Calculated properties

LaCu3Au2 (P6/mmm) | r2SCAN | plasma energy ħω_p: 5.26 eV | rms band velocity at the Fermi level: 6.23 ×10⁵ m/s | resistivity–mean free path product (ρλ): 11.7 ×10⁻¹⁶ Ω m² | lowest Drude plasma frequency: 4.55 eV | largest principal plasma frequency: 6.45 eV | figure of merit ρλ along the optimal transport axis: 8.59 ×10⁻¹⁶ Ω m²
double perovskite Ca2InTaO6 | r2SCAN | r.m.s. amplitude of vibration of calcium parallel to the a axis at 298 K: 0.083 Å | r.m.s. amplitude of vibration of calcium parallel to the b axis at 298 K: 0.079 Å | u_rms,∥c(Ca, 298 K): 0.089 Å | r.m.s. amplitude of vibration of indium parallel to the a axis at 298 K: 0.062 Å | r.m.s. amplitude of vibration of indium parallel to the b axis at 298 K: 0.059 Å | u_rms,∥c(In, 298 K): 0.060 Å
film of Cd on InP(110) | r2SCAN | interfacial energy per unit area (γ_int): 0.52 J/m2
caustic soda (NaOH) (P2_1/m) | r²SCAN+rVV10 | conduction-band effective mass: 0.47 m_0
K3Y(PO4)2 (P-3m1) | HSE06 | theoretical E_gap: 6.74 eV
YPSe4 (P-1) | r²SCAN+rVV10 | shortest P–Se distance: 2.16 Å | shortest Y–Se distance: 2.84 Å
MgNiRh2 (I-4m2) | r2SCAN | nickel 3d density of states at the Fermi energy per eV per nickel atom: 0.99 | rhodium 4d density of states at the Fermi energy per eV per rhodium atom: 1.17
Ca2Au3Sn (Fmmm) | r2SCAN | Re(ε) at 633 nm: -9.7 | imaginary part of the relative permittivity at 633 nm: 8.2
Ho2Co3Ga9 (Cmcm) | r2SCAN | formation enthalpy: -0.46 eV per atom
cadmium(II) telluride (CdTe), Na_Cd–Na_Cd complex | r2SCAN (remark: a lower state of Na_Cd–Na_Cd(0) may be missing) | (0/2−) CTL above the VBM: 0.36 eV
Rb2PuF7 (C2/c) | r2SCAN | J_s: 0.22 T
SrMg6In2 (P4/mmm) | r2SCAN | elastic constant C11: 69.2 GPa | elastic constant C12: 13.3 GPa | elastic constant C13: 32.6 GPa | elastic constant C33: 51.7 GPa | elastic constant C44: 29.3 GPa | elastic constant C66: 22.4 GPa
YPO4(100) (zircon type) with a Sn(100) overlayer | r²SCAN+rVV10 (remark: this method failed a lab check: a work of adhesion's change between two substrates) | work of separation W_sep: 0.500 J/m2 | W_adh (upper limit 2 × metal surface energy): 0.502 J/m2 | contact angle (CA): 98.9 degrees
ordered Cs0.5K0.5AuTe (P-3m1) | HSE06 | theoretical E_gap: 0.07 eV
NbNi2Se3 (P2_1/m) | r²SCAN+rVV10 | CIELAB lightness L*: 69 | colour parameter a*: -1 | CIE b*: -3 | C* (CIELAB color): 3
W-ended WC(0001) (tungsten carbide type) with a W(110) overlayer | r²SCAN+rVV10 | work of separation W_sep: 6.63 J/m2 | W_adh (upper limit 2 × metal surface energy): 6.63 J/m2 | contact angle (CA): 46 degrees | interface distance d_int: 2.34 Å
InCrF3 (P-1) | r²SCAN+U+rVV10 | bulk modulus K: 25 GPa
ZnGeO3 (Pnma), electrons | HSE06 + SOC | maximum power factor divided by relaxation time at 300 K: 2.1 ×10¹⁰ W/(m K² s) | maximum power factor divided by relaxation time at 600 K: 5.9 ×10¹⁰ W/(m K² s) | maximum power factor divided by relaxation time at 900 K: 11 ×10¹⁰ W/(m K² s)
Al3SbTe3 (Amm2) | HSE06 | theoretical E_gap: 1.33 eV
CsNb3O6 (P6_3/mcm), (0001) surface plane | r2SCAN | surface ionization potential (IP): 2.02 eV
calcium digermanide (CaGe2) (P-3m1) | r2SCAN | formation enthalpy: -0.56 eV per atom
VNi9Sb2 (P4/mmm) | r2SCAN | average volume per atom: 12.0 A^3/atom
SrMgBiF (P4/nmm) | r²SCAN + SOC (remark: The undoped crystal's own electrons and holes change the coefficient by 10 μV/K or more up to 10¹⁸ per cm³ at 900 K, and the second set's often at heavier doping and lower temperature too. Those values hang on the gap, and on giving electrons and holes the same relaxation time. r2SCAN usually makes a gap too narrow. HSE06 gives these bands a gap of 0.78 eV) | thermopower of the undoped material at 600 K assuming DOS-proportional scattering: -381 μV/K | thermopower of the undoped material at 900 K assuming DOS-proportional scattering: -214 μV/K
AgCu4(AsO4)3 (C2/c), at 300 K | r2SCAN | lattice thermal conductivity along the a axis within a single 100 nm grain: 1.6 W m-1 K-1 | lattice contribution to the thermal conductivity along b within one grain of size 100 nm: 1.7 W m-1 K-1 | c-axis lattice thermal conductivity of a single 100 nm grain: 0.77 W m-1 K-1
CaZn2(O2)(PO4)2 (C2/c) | r2SCAN | average atomic basin volume of calcium from Bader analysis: 12.8 Å³ | average atomic basin volume of zinc from Bader analysis: 10.7 Å³ | average atomic basin volume of phosphorus from Bader analysis: 2.8 Å³ | average atomic basin volume of oxygen from Bader analysis: 16.3 Å³
La4GaSnGe4 (P4/m) | PBEsol | theoretical E_gap: 0.00 eV
Sb4AlNAs4 (I-4) | PBEsol | stiffness matrix element C33: 90.95 GPa | stiffness matrix element C44: 10.60 GPa | Poisson's ratio (Hill): 0.371 | longitudinal sound velocity v_l (polycrystalline): 3.299 km s⁻¹ | isotropic aggregate V_S: 1.496 km s⁻¹ | Debye temperature (elastic): 175.0 K
Pt8Te (I4/mmm), (001) surface plane, 7.9 Å film | r2SCAN | surface energy γ: 1.59 J/m2
radium carbonate (RaCO3) (Pnma) | r²SCAN + SOC | spin splitting ΔE_VB: 0.00 meV | VB spin-splitting coefficient α: 0.00 eV Å | SOC-induced conduction-band spin splitting: 0.00 meV | SOC-induced spin-splitting parameter α (conduction band): 0.00 eV Å
C2H10Li2N2O8S2 (C2/c) | r²SCAN+rVV10 | r.m.s. amplitude of vibration of hydrogen parallel to the a axis at 298 K: 0.183 Å | r.m.s. amplitude of vibration of hydrogen parallel to the b axis at 298 K: 0.206 Å | u_rms,∥c(H, 298 K): 0.178 Å | r.m.s. amplitude of vibration of sulfur parallel to the a axis at 298 K: 0.106 Å | r.m.s. amplitude of vibration of sulfur parallel to the b axis at 298 K: 0.098 Å | u_rms,∥c(S, 298 K): 0.094 Å
C11H12F6 (P-1) | r²SCAN+rVV10 | E above hull: 180 meV per atom | atomization energy per atom: 4.66 eV per atom | volumetric mass density: 1.66 g/cm³
Sr2NiAu (Amm2) | r2SCAN | mean net atomic charge of Sr from Bader analysis: 1.28 e | mean net atomic charge of Ni from Bader analysis: -1.04 e | mean net atomic charge of Au from Bader analysis: -1.52 e